Computed values

When K2HfSe3 (space group C2/m) is calculated with r2SCAN+rVV10, the unit cell volume is 667.2 Å³ and the number of atoms in the cell is 24. When InGa₃Sb₂As₂ (space group R3m) is calculated with hybrid DFT (HSE06), the volume of the conventional unit cell (hexagonal axes) is 655.9 Å³ and the number of formula units Z is 3. When Ta₂Ru (space group I4/mmm) is calculated with HSEsol, the unit cell volume is 96.46 Å³ and the number of formula units Z is 2. When Rb₂LaSb₄O₁₂F (space group C2/m) is calculated with r2SCAN+rVV10, the volume of the unit cell (Z = 4) is 1368 Å³. We ran DFT (PBEsol) on Cd₄Sb₂Se (space group P6̄m2) and found that its unit cell volume (7 atoms) is 231.9 Å³. When Sn₂GeO₄ (space group P1̄) is calculated with r2SCAN+rVV10, the volume of the conventional unit cell (Z = 2) is 212.0 Å³. When CdSi₇As₂ (space group I4̄m2) is calculated with r2SCAN+rVV10, the conventional cell volume (20 atoms) is 429.2 Å³. When RbOs₂O₆ (space group Fd3̄m) is calculated with HSE06+D3, the unit-cell volume is 1016 Å³ and the number of atoms in the cell is 72.